First-principles data

Q: What does r2SCAN+rVV10 give for W3MoSe8 (P-6m2)?
A: The elastic compliance sum S11 + S12 at 0 K is 4.24 1/TPa, the elastic compliance S13 at 0 K is -0.97 1/TPa and the elastic compliance S33 at 0 K is 21.7 1/TPa.

Task: estimate the r2SCAN result for chalcopyrite MgSiAs₂.
Answer: elastic compliance sum S11 + S12 at 0 K 13.4 1/TPa, elastic compliance S13 at 0 K -9.41 1/TPa and elastic compliance S33 at 0 K 26.5 1/TPa

Q: What does r2SCAN give for Hf2Si (I4/mcm)?
A: The elastic compliance sum S11 + S12 at 0 K is 3.21 1/TPa, the elastic compliance S13 at 0 K is -0.92 1/TPa and the elastic compliance S33 at 0 K is 4.13 1/TPa.

Task: estimate the r2SCAN result for Li4Ta3NbO12 (R3).
Answer: elastic compliance sum S11 + S12 at 0 K 4.32 1/TPa, elastic compliance S13 at 0 K -1.23 1/TPa and elastic compliance S33 at 0 K 4.47 1/TPa

Q: What does r2SCAN give for Mg3CdO4 (Pmn21)?
A: The elastic compliance S11 at 0 K is 9.15 1/TPa, the elastic compliance S22 at 0 K is 9.15 1/TPa, the elastic compliance S33 at 0 K is 10.3 1/TPa, the elastic compliance S12 at 0 K is -3.27 1/TPa, the elastic compliance S13 at 0 K is -3.41 1/TPa and the elastic compliance S23 at 0 K is -3.33 1/TPa.

Q: What does r2SCAN+rVV10 give for AgCd₂InS₄ (I4̄2m, no. 121)?
A: The elastic compliance sum S11 + S12 at 0 K is 24.5 1/TPa, the elastic compliance S13 at 0 K is -19.4 1/TPa and the elastic compliance S33 at 0 K is 44.7 1/TPa.

Task: estimate the r2SCAN result for D022 VAl₃.
Answer: elastic compliance sum S11 + S12 at 0 K 3.11 1/TPa, elastic compliance S13 at 0 K -0.57 1/TPa and elastic compliance S33 at 0 K 3.78 1/TPa